Calculated properties

Within r2SCAN+rVV10 shifted to the HSE06 gap, C₁₁H₁₂N₄O (P1̄) is found to have an absorption threshold for vertical transitions at α = 1 μm⁻¹ of 4.16 eV, a computed absorption edge offset above E_g of 0.06 eV, an absorption threshold for vertical transitions at α = 10 μm⁻¹ of 4.28 eV, a linear absorption coefficient (direct transitions, 589 nm) of 0.00 per μm and an ideal solar cell efficiency for a 0.5 μm thick absorber with direct absorption only of 0.0 %.
Within r2SCAN with HSE06 band edges, chlorine incorporated on the oxygen sublattice (Cl_O) in Ge₃O₄ (P4₂/mbc) (Wyckoff position 8g (0.33, 0.83, 0.25), chemical potential limit giving the lowest defect formation energy) is found to have a defect formation energy at mid-gap of 2.27 eV.
Within r2SCAN+rVV10, H₂BOF₃·H₂O (P2₁/c) is found to have an average QTAIM charge of H of 0.67 e, an average QTAIM charge of B of 2.50 e, an average QTAIM charge of O of -1.30 e and an average QTAIM charge of F of -0.86 e.
Within r2SCAN+rVV10, Ca₅Cd₃Br₁₆ (Cm) is found to have a per-atom electron population of the occupied Cd(4d) states of 10, a mean energy of the filled cadmium 4d states measured from the valence band edge of -6.81 eV, a per-atom electron population of the occupied Br(4p) states of 5.7 and a mean energy of the filled bromine 4p states measured from the valence band edge of -1.10 eV.